Computed values

Calculations on Ag2Cs2SeTe (P4mm) with HLE17 (remark: doubtful) yield an orientationally averaged effective hole mass (harmonic average) of 0.821 m0.

Calculations on ClCs4O12 (Im-3) with HSE06 yield a calculated band gap of 1.30 eV.

With r2SCAN, we obtain for Ca2Ir5InSi2 (P4/mbm) a Fermi-level DOS projected onto Ca 3d orbitals (per eV per Ca atom) of 0.13, a Fermi-level DOS projected onto Ir 5d orbitals (per eV per Ir atom) of 0.34, a Fermi-level DOS projected onto In 5s orbitals (per eV per In atom) of 0.035, a Fermi-level DOS projected onto In 5p orbitals (per eV per In atom) of 0.22 and a Fermi-level DOS projected onto Si 3p orbitals (per eV per Si atom) of 0.12.

With r2SCAN, we obtain for EuNi2 (Fd-3m) an atomic volume of 15.7 Å³/atom.

Calculations on Eu2LiPd4Si3 (P-4m2) with r2SCAN yield a Li-site Vzz of 0.13 ×10²¹ V/m², a quadrupole asymmetry parameter for lithium of 0.01, a Li quadrupolar coupling constant CQ (absolute value) of 0.129 MHz, a position of the highest-frequency peak in the lithium NQR spectrum of 0.065 MHz, a Eu-site Vzz of -4.79 ×10²¹ V/m² and a quadrupole asymmetry parameter for europium of 0.01.

With HSE06, we obtain for AgHfO5V (C2/c) an E_form of -2.51 eV per atom.

With r2SCAN+rVV10 and r2SCAN, we obtain for SiSeS (Ima2) a dominant Raman mode frequency of 320 cm-1, a % of total integrated Raman intensity in the dominant peak of 50, a Raman efficiency of the strongest peak of 1000 ×10⁻⁹ per cm per sr, a combined scattering efficiency of all Raman-active modes of 2000 ×10⁻⁹ per cm per sr and a mean ε∞ of 4.28.

Calculations on P substituting for S (next to 3 Hf and 3 Sc) in Sc3HfC2S2 (P3m1) (1 in 8) with r2SCAN+SOC (remark: doubtful: it includes the strain energy of another functional's geometry) yield an energy of substitution of 1.40 eV.

With r2SCAN+rVV10 shifted to the HSE06 gap, we obtain for Se3SnSr2 (Immm) a calculated absorption onset energy minus bandgap of 0.11 eV, a direct absorption onset at α = 10 μm⁻¹ of 1.96 eV and a photovoltaic efficiency limit of a 0.5 μm film from direct optical transitions of 22.5 %.

With r2SCAN+U, we obtain for CuLiO (210) (I4/mmm) a surface energy γ of 0.62 J/m2.

With rVV10, we obtain for a sheet of Mo2S2SeTe (C2/m) (2 ML) an energy of cleavage of 0.48 J/m2.

With r2SCAN+rVV10, we obtain for Fm-3m SrF2(111) on P-3m1 CaO2H2(0001) a work of separation of 0.43 J/m2, a shortest distance across the interface of 1.68 Å and an interface dipole potential of 1.21 eV.